First-principles data

According to r²SCAN, Zr8Co2NiPt (P422) has a cell volume V (12 atoms) of 225.3 Å³.
At the GGA-PBEsol level, orthorhombic Na2InBi (Cmcm) shows a volume of the unit cell of 459.0 Å³ and a number of atoms in the cell of 16.
According to r²SCAN, hexagonal La7Pd3 (P63mc) has a volume of the unit cell (Z = 2) of 616.0 Å³.
At the HSE level, BiMgO3 (R3) shows a cell volume V (hexagonal axes, Z = 6) of 375.9 Å³.
At the GGA-PBE level, Co3NiSi8 (Cmmm) shows a unit cell volume (24 atoms) of 309.4 Å³.
According to GGA-PBE, wurtzite ZnSe (P63mc) has a unit-cell volume of 94.59 Å³ and a number of atoms in the cell of 4.
At the GGA-PBE level, monoclinic In2GeHfO7 (Cm) shows a unit cell volume (Z = 2) of 319.9 Å³.
At the MACE-MPA-0 (machine-learned potential) level, AlB2-type NbB2 (P6/mmm) shows a unit cell volume of 28.62 Å³, a number of formula units Z of 1 and a volume per atom of 9.540 Å³.
According to PET-OMat-S (machine-learned potential), tetragonal SrGaAlS4 (P4/nbm) has a volume of the unit cell of 340.3 Å³, a number of atoms in the cell of 14 and a volume per atom of 24.30 Å³.
At the GFN1-xTB (tight binding) level, rhombohedral SnGeSi12 (R3m) shows a volume of the unit cell (hexagonal axes) of 953.5 Å³ and a number of formula units Z of 3.
At the PET-OMat-S (machine-learned potential) level, monoclinic CSi3 (P2/m) shows a volume of the conventional unit cell of 121.6 Å³, a number of formula units Z of 2 and a volume per atom of 15.20 Å³.
At the r²SCAN level, monoclinic ZrNi5 (C2/m) shows a volume of the unit cell of 144.9 Å³ and a number of formula units Z of 2.
At the LAK level, tetragonal Ba3BeN2O (P4/mmm) shows a unit cell volume (Z = 1) of 149.1 Å³.
At the HSE level, rhombohedral Ag2CuAl4 (R3m) shows a unit cell volume (hexagonal axes) of 334.0 Å³ and a number of atoms in the cell of 21.
At the r2SCAN-L level, HfNb2Mo (Immm) shows a volume of the conventional unit cell (Z = 2) of 146.7 Å³.
According to Stillinger-Weber (force field), monoclinic Zn3S2Se (Cm) has a cell volume V (Z = 4) of 504.3 Å³.
At the r²SCAN level, Pt2SnSb3 (P21) shows a cell volume V of 276.7 Å³, a number of atoms in the cell of 12 and a volume per atom of 23.06 Å³.
At the MACE-MPA-0 (machine-learned potential) level, tetragonal PdNi4Cu4 (I4/mmm) shows a cell volume (Z = 2) of 215.1 Å³.
According to HISS, orthorhombic TiNb2CoIr2Al6 (Cmmm) has a cell volume V (24 atoms) of 344.7 Å³.
At the r²SCAN level, tetragonal HfZr2O6 (I41/amd) shows a volume of the unit cell of 512.6 Å³ and a number of atoms in the cell of 36.
According to PET-OMAD-S (machine-learned potential), cubic LaYGaSi (F-43m) has a conventional cell volume (Z = 4) of 369.0 Å³.
At the GGA-PBEsol level, tistarite (Ti2O3) shows a cell volume V (hexagonal axes) of 305.2 Å³ and a number of formula units Z of 6.
At the r2SCAN+rVV10 level, InPbClI2 (Cmcm) shows a volume of the unit cell (20 atoms) of 735.4 Å³ and a volume per atom of 36.77 Å³.
According to r²SCAN, orthorhombic Mg2AgZn3 (Fmmm) has a volume of the unit cell (Z = 8) of 809.3 Å³.
According to r²SCAN, orthorhombic ZrSi2N4 (Cmce) has a unit cell volume of 303.5 Å³ and a number of atoms in the cell of 28.
According to HSE, trigonal WSi5C6 (P3m1) has a volume of the conventional unit cell of 128.3 Å³ and a number of atoms in the cell of 12.
According to MACE-MPA-0+D3(BJ) (machine-learned potential), rhombohedral InTe (R3m) has a unit cell volume (hexagonal axes, 12 atoms) of 422.7 Å³ and a volume per atom of 35.23 Å³.
At the r2SCAN+rVV10 level, orthorhombic ReBr2Cl2 (Fdd2) shows a conventional cell volume (40 atoms) of 982.0 Å³.
According to r²SCAN, cubic Y2CuGa (Fm-3m) has a cell volume V (Z = 4) of 351.7 Å³ and a volume per atom of 21.98 Å³.
At the GGA-PBEsol level, orthorhombic Pt2GeSi (Pmn21) shows a cell volume of 124.2 Å³ and a number of formula units Z of 2.
At the r2SCAN+rVV10 level, Na2ZnGeSe4 (I-4) shows a unit-cell volume (16 atoms) of 410.4 Å³ and a volume per atom of 25.65 Å³.
At the GGA-PBEsol level, orthorhombic Au3Cu3Ga2 (Pmmm) shows a cell volume V (Z = 1) of 115.5 Å³ and a volume per atom of 14.43 Å³.